First-principles data

We ran rev-vdW-DF2 on Ga2Te5 (C2/m) and found that its atomic volume is 31.8 A^3/atom.
When Ag2SnSbSe4 (#10) is calculated with DFT-r2SCAN, the atomic volume is 23.4 A^3/atom.
We ran DFT-PBEsol on Cu2CdSnS4 (#40) and found that its atomic volume is 20.8 A^3/atom.
We ran DFT-r2SCAN on Ni2Ir (#63) and found that its atomic volume is 12.1 A^3/atom.
When TiRe3S5Te3 (#156) is calculated with r²SCAN+D3(BJ), the atomic volume is 20.6 A^3/atom.
We ran r²SCAN+rVV10 on Ba5LaTe6 (#12) and found that its atomic volume is 41.0 A^3/atom.
We ran DFT-PBEsol on MnAu2 (#12) and found that its atomic volume is 16.0 A^3/atom.
We ran DFT-HSE06 on SrPt3Ga2 (#191) and found that its atomic volume is 18.4 A^3/atom.
We ran r²SCAN+rVV10 on La2ZnSb (#38) and found that its atomic volume is 29.5 A^3/atom.
When Cs2NaInH6 (#225) (P = 4.5 GPa) is calculated with r²SCAN+D3(BJ)-ATM, the atomic volume is 14.9 A^3/atom.
We ran DFT-r2SCAN on RbLiHfF6 (#163) and found that its atomic volume is 17.0 A^3/atom.
We ran DFT-r2SCAN on K2La2Zr3O10 (#14) and found that its atomic volume is 15.1 A^3/atom.